formula & space group & functional & result \\
\hline
SrSnPbTe3 & Imm2 & r²SCAN & cell volume 422.6 Å³; number of formula units Z 2 \\
ZrTa2C3 & P2/m & GGA-PBEsol & volume of the unit cell 137.4 Å³; number of formula units Z 2; volume per atom 11.45 Å³ \\
AgSCN & R3m & r²SCAN & unit cell volume (hexagonal axes) 272.5 Å³; number of atoms in the cell 12 \\
Hf2GeH4 & I4/mcm & GGA-PBE & volume of the conventional unit cell (Z = 4) 264.6 Å³; volume per atom 9.450 Å³ \\
Zn2GaHf2N5 & R3m & r²SCAN & unit cell volume (hexagonal axes) 357.9 Å³; number of atoms in the cell 30 \\
Mg2ZrRh4Ge & P4/mmm & rVV10 & volume of the conventional unit cell 125.3 Å³; number of atoms in the cell 8 \\
NiPtAl & P-3m1 & GGA-PBE & volume of the conventional unit cell (6 atoms) 80.94 Å³ \\
GdPtAs & P63/mmc & r²SCAN & unit cell volume 247.4 Å³; number of atoms in the cell 12 \\